{"compound": "Ca₂GeO₄", "space_group": "Pnma, orthorhombic", "system": "Ge-on-Ca antisite (Ge(Ca)), site 4a: 0 0 0", "method": "r2SCAN with HSE06 band edges", "remark": "further charges may be stable", "zero-phonon energy for hole capture at a centre of charge 0 [eV]": 2.76, "reorganization energy for hole capture by the q = 0 defect [eV]": 1.39, "mean energy of the phonons coupled to hole capture by a centre of charge 0 [meV]": 47, "lower limit of the Huang-Rhys parameter for hole capture at q = 0": 29.7, "classical energy barrier for hole capture by multiphonon emission at charge 0 [eV]": 0.33, "PL peak position for radiative hole capture by the 0 charge state [eV]": 1.36}
{"compound": "galena (PbS)", "space_group": "Fm-3m", "system": "Pb on S's site", "method": "r2SCAN+rVV10 with HSE06 band edges", "remark": "further charges may be stable", "zero-phonon energy for hole capture at a centre of charge -1 [eV]": 0.46, "reorganization energy for hole capture by the q = -1 defect [eV]": 0.36, "mean energy of the phonons coupled to hole capture by a centre of charge -1 [meV]": 17, "lower limit of the Huang-Rhys parameter for hole capture at q = -1": 21.0, "classical energy barrier for hole capture by multiphonon emission at charge -1 [eV]": 0.01}
{"compound": "ordered Sc₀.₂₅Al₀.₇₅N", "space_group": "Cm, monoclinic", "system": "Al-site Mg (Mg(Al)), site 2a: 0.24 0 0.9", "method": "r2SCAN with HSE06 band edges", "ZPL (e⁻ capture at q = 0) [eV]": 3.93, "relaxation energy E_rel (electron capture, initial charge 0) [eV]": 0.42, "average phonon energy ⟨ħω⟩ for electron trapping at a defect of charge 0 [meV]": 74, "S (Huang–Rhys, lower bound) for e⁻ capture at q = 0": 5.7, "classical barrier for nonradiative electron capture in the 0 charge state [eV]": 7.31, "luminescence band maximum for radiative capture of an electron by the defect with charge 0 [eV]": 3.51}
{"compound": "MgGeN₂", "space_group": "Cm, monoclinic", "system": "Ge vacancy (V(Ge)), site 2a: 0.75 0 0.27", "method": "r2SCAN with HSE06 band edges", "remark": "further charges may be stable", "zero-phonon energy for hole capture at a centre of charge -1 [eV]": 1.83, "reorganization energy for hole capture by the q = -1 defect [eV]": 0.78, "mean energy of the phonons coupled to hole capture by a centre of charge -1 [meV]": 78, "lower limit of the Huang-Rhys parameter for hole capture at q = -1": 10.0, "classical energy barrier for hole capture by multiphonon emission at charge -1 [eV]": 0.35, "PL peak position for radiative hole capture by the -1 charge state [eV]": 1.05}
{"compound": "La₂MgPtO₆", "space_group": "P2₁/c, monoclinic", "system": "O self-interstitial (Oᵢ)", "method": "r2SCAN with HSE06 band edges", "remark": "further charges may be stable", "zero-phonon energy for hole capture at a centre of charge -2 [eV]": 2.01, "reorganization energy for hole capture by the q = -2 defect [eV]": 1.10, "classical energy barrier for hole capture by multiphonon emission at charge -2 [eV]": 0.19}
{"compound": "Sr₂MgH₆", "space_group": "P-3m1, trigonal", "system": "Mg-site Cu (Cu(Mg))", "method": "r2SCAN with HSE06 band edges", "remark": "further charges may be stable", "zero-phonon energy for hole capture at a centre of charge -1 [eV]": 1.94, "reorganization energy for hole capture by the q = -1 defect [eV]": 0.81, "mean energy of the phonons coupled to hole capture by a centre of charge -1 [meV]": 100, "lower limit of the Huang-Rhys parameter for hole capture at q = -1": 8.1, "classical energy barrier for hole capture by multiphonon emission at charge -1 [eV]": 0.39, "PL peak position for radiative hole capture by the -1 charge state [eV]": 1.13}
{"compound": "BaZnGaF₇", "space_group": "P2₁/c, monoclinic", "system": "Ba-site Tb (Tb(Ba))", "method": "r2SCAN with HSE06 band edges", "zero-phonon energy for hole capture at a centre of charge 0 [eV]": 5.79, "reorganization energy for hole capture by the q = 0 defect [eV]": 2.74, "mean energy of the phonons coupled to hole capture by a centre of charge 0 [meV]": 40, "lower limit of the Huang-Rhys parameter for hole capture at q = 0": 69.2, "classical energy barrier for hole capture by multiphonon emission at charge 0 [eV]": 0.85, "PL peak position for radiative hole capture by the 0 charge state [eV]": 3.05}
{"compound": "rhombohedral BaTiO₃", "system": "Ti-site La (La(Ti))", "method": "DD-RSH-CAM", "remark": "further charges may be stable", "ZPL (e⁻ capture at q = 0) [eV]": 3.91, "relaxation energy E_rel (electron capture, initial charge 0) [eV]": 1.31, "average phonon energy ⟨ħω⟩ for electron trapping at a defect of charge 0 [meV]": 53, "S (Huang–Rhys, lower bound) for e⁻ capture at q = 0": 24.6, "classical barrier for nonradiative electron capture in the 0 charge state [eV]": 1.29, "luminescence band maximum for radiative capture of an electron by the defect with charge 0 [eV]": 2.60}
{"compound": "BiMg₂O₂(PO₄)", "space_group": "Pnma, orthorhombic", "system": "O-site Cl (Cl(O)), 8d: 0.0, 0.5, 0.83", "method": "r2SCAN with HSE06 band edges", "zero-phonon energy for hole capture at a centre of charge 0 [eV]": 4.10, "reorganization energy for hole capture by the q = 0 defect [eV]": 1.16, "mean energy of the phonons coupled to hole capture by a centre of charge 0 [meV]": 42, "lower limit of the Huang-Rhys parameter for hole capture at q = 0": 27.8, "classical energy barrier for hole capture by multiphonon emission at charge 0 [eV]": 1.87, "PL peak position for radiative hole capture by the 0 charge state [eV]": 2.95}
{"compound": "CuBSeS", "space_group": "Cc, monoclinic", "system": "Se vacancy (V(Se))", "method": "r2SCAN with HSE06 band edges", "ZPL (e⁻ capture at q = 0) [eV]": 1.23, "relaxation energy E_rel (electron capture, initial charge 0) [eV]": 0.20, "luminescence band maximum for radiative capture of an electron by the defect with charge 0 [eV]": 1.03, "full width at half maximum of the emission band at 300 K for electron capture at charge 0 [eV]": 0.27}
{"compound": "MgSeO₃", "space_group": "Pnma, orthorhombic", "system": "O-site F (F(O)), 8d: 0.18, 0.08, 0.36", "method": "r2SCAN with HSE06 band edges", "ZPL (e⁻ capture at q = +1) [eV]": 3.20, "relaxation energy E_rel (electron capture, initial charge +1) [eV]": 1.87, "average phonon energy ⟨ħω⟩ for electron trapping at a defect of charge +1 [meV]": 35, "S (Huang–Rhys, lower bound) for e⁻ capture at q = +1": 54.0, "classical barrier for nonradiative electron capture in the +1 charge state [eV]": 0.23, "luminescence band maximum for radiative capture of an electron by the defect with charge +1 [eV]": 1.33}
{"compound": "TlLuTe₂", "space_group": "R-3m, rhombohedral", "system": "Te-site F (F(Te))", "method": "r2SCAN+rVV10 with HSE06 band edges", "zero-phonon energy for hole capture at a centre of charge 0 [eV]": 0.53, "reorganization energy for hole capture by the q = 0 defect [eV]": 0.29, "mean energy of the phonons coupled to hole capture by a centre of charge 0 [meV]": 12, "lower limit of the Huang-Rhys parameter for hole capture at q = 0": 24.3, "classical energy barrier for hole capture by multiphonon emission at charge 0 [eV]": 0.05}
{"compound": "Na₅Hf₂F₁₃", "space_group": "C2/m, monoclinic", "system": "Hf-site Sc (Sc(Hf))", "method": "r2SCAN with HSE06 band edges", "remark": "further charges may be stable", "ZPL (e⁻ capture at q = 0) [eV]": 5.55, "relaxation energy E_rel (electron capture, initial charge 0) [eV]": 2.75, "average phonon energy ⟨ħω⟩ for electron trapping at a defect of charge 0 [meV]": 58, "S (Huang–Rhys, lower bound) for e⁻ capture at q = 0": 47.5, "classical barrier for nonradiative electron capture in the 0 charge state [eV]": 0.71, "luminescence band maximum for radiative capture of an electron by the defect with charge 0 [eV]": 2.80}
{"compound": "zinc-blende ZnSe", "space_group": "F-43m, cubic", "system": "Zn-site Mo (Mo(Zn))", "method": "HSE06", "ZPL (e⁻ capture at q = +2) [eV]": 1.62, "relaxation energy E_rel (electron capture, initial charge +2) [eV]": 0.40, "average phonon energy ⟨ħω⟩ for electron trapping at a defect of charge +2 [meV]": 21, "S (Huang–Rhys, lower bound) for e⁻ capture at q = +2": 18.8, "classical barrier for nonradiative electron capture in the +2 charge state [eV]": 0.92, "luminescence band maximum for radiative capture of an electron by the defect with charge +2 [eV]": 1.22}
{"compound": "3C-SiC", "system": "Si-site vanadium", "method": "HSE06", "remark": "further charges may be stable", "zero-phonon energy for hole capture at a centre of charge 0 [eV]": 1.16, "reorganization energy for hole capture by the q = 0 defect [eV]": 0.34, "mean energy of the phonons coupled to hole capture by a centre of charge 0 [meV]": 92, "lower limit of the Huang-Rhys parameter for hole capture at q = 0": 3.7, "classical energy barrier for hole capture by multiphonon emission at charge 0 [eV]": 0.50, "PL peak position for radiative hole capture by the 0 charge state [eV]": 0.82}
{"compound": "K3Zn2F7", "space_group": "I4/mmm", "system": "O on F's site, site 8g at 0 0.5 0.09", "method": "r2SCAN with HSE06 band edges", "ZPL (e⁻ capture at q = 0) [eV]": 3.55}
{"compound": "Ba₄TiSb₄", "space_group": "P4₂/nmc, tetragonal", "system": "Ba self-interstitial (Baᵢ)", "method": "r2SCAN+rVV10 with HSE06 band edges", "remark": "further charges may be stable", "ZPL (e⁻ capture at q = +2) [eV]": 0.62, "relaxation energy E_rel (electron capture, initial charge +2) [eV]": 0.20, "average phonon energy ⟨ħω⟩ for electron trapping at a defect of charge +2 [meV]": 15, "S (Huang–Rhys, lower bound) for e⁻ capture at q = +2": 13.1, "classical barrier for nonradiative electron capture in the +2 charge state [eV]": 0.22, "luminescence band maximum for radiative capture of an electron by the defect with charge +2 [eV]": 0.42}
{"compound": "alpha-TeO₂", "system": "Te-site Sn (Sn(Te))", "method": "HSE06", "remark": "further charges may be stable", "zero-phonon energy for hole capture at a centre of charge -1 [eV]": 2.34, "reorganization energy for hole capture by the q = -1 defect [eV]": 1.13, "mean energy of the phonons coupled to hole capture by a centre of charge -1 [meV]": 53, "lower limit of the Huang-Rhys parameter for hole capture at q = -1": 21.3, "classical energy barrier for hole capture by multiphonon emission at charge -1 [eV]": 0.32, "PL peak position for radiative hole capture by the -1 charge state [eV]": 1.21}
{"compound": "α-GeSe", "system": "Ge-on-Se antisite (Ge(Se))", "method": "r2SCAN+rVV10 with HSE06 band edges", "remark": "further charges may be stable", "ZPL (e⁻ capture at q = 0) [eV]": 0.79, "relaxation energy E_rel (electron capture, initial charge 0) [eV]": 0.17, "average phonon energy ⟨ħω⟩ for electron trapping at a defect of charge 0 [meV]": 17, "S (Huang–Rhys, lower bound) for e⁻ capture at q = 0": 9.6, "classical barrier for nonradiative electron capture in the 0 charge state [eV]": 0.57, "luminescence band maximum for radiative capture of an electron by the defect with charge 0 [eV]": 0.62}
{"compound": "CdZn₂Te₃", "space_group": "Cc, monoclinic", "system": "Zn self-interstitial (Znᵢ)", "method": "r2SCAN+rVV10 with HSE06 band edges", "zero-phonon energy for hole capture at a centre of charge +1 [eV]": 1.27, "reorganization energy for hole capture by the q = +1 defect [eV]": 0.33, "PL peak position for radiative hole capture by the +1 charge state [eV]": 0.94, "emission bandwidth at 300 K for hole capture by a center of charge +1 [eV]": 0.31}
{"compound": "LaBiO₄", "space_group": "C2/c, monoclinic", "system": "La-on-Bi antisite (La(Bi))", "method": "r2SCAN with HSE06 band edges", "zero-phonon energy for hole capture at a centre of charge -2 [eV]": 1.38, "reorganization energy for hole capture by the q = -2 defect [eV]": 0.41, "classical energy barrier for hole capture by multiphonon emission at charge -2 [eV]": 0.56, "PL peak position for radiative hole capture by the -2 charge state [eV]": 0.97}
{"compound": "beta-Si₃N₄", "system": "Si-site Au (Au(Si))", "method": "DD-RSH-CAM", "zero-phonon energy for hole capture at a centre of charge -3 [eV]": 4.13, "reorganization energy for hole capture by the q = -3 defect [eV]": 1.01, "mean energy of the phonons coupled to hole capture by a centre of charge -3 [meV]": 68, "classical energy barrier for hole capture by multiphonon emission at charge -3 [eV]": 2.39, "PL peak position for radiative hole capture by the -3 charge state [eV]": 3.12, "emission bandwidth at 300 K for hole capture by a center of charge -3 [eV]": 0.66}
{"compound": "CdZn4Se4S", "space_group": "Imm2", "system": "Se vacancy, site 4d at 0 0.3 0.27", "method": "r2SCAN with HSE06 band edges", "remark": "further charges may be stable", "ZPL (e⁻ capture at q = +1) [eV]": 1.29, "relaxation energy E_rel (electron capture, initial charge +1) [eV]": 1.19, "average phonon energy ⟨ħω⟩ for electron trapping at a defect of charge +1 [meV]": 10, "S (Huang–Rhys, lower bound) for e⁻ capture at q = +1": 120.6, "classical barrier for nonradiative electron capture in the +1 charge state [eV]": 0.00}
{"compound": "Ca₂HfZrO₆", "space_group": "P2₁/c, monoclinic", "system": "Ca-site Er (Er(Ca))", "method": "r2SCAN with HSE06 band edges", "remark": "further charges may be stable", "zero-phonon energy for hole capture at a centre of charge 0 [eV]": 5.50, "reorganization energy for hole capture by the q = 0 defect [eV]": 0.87, "mean energy of the phonons coupled to hole capture by a centre of charge 0 [meV]": 79, "lower limit of the Huang-Rhys parameter for hole capture at q = 0": 11.0, "classical energy barrier for hole capture by multiphonon emission at charge 0 [eV]": 6.20, "PL peak position for radiative hole capture by the 0 charge state [eV]": 4.64}